DFT results

Compound  Symmetry  Functional  Volume of the unit cell (16 atoms) [Å³]  Volume per atom [Å³]
CdAl2SiP4  Pmn21, No. 31  r2SCAN  334.6  20.91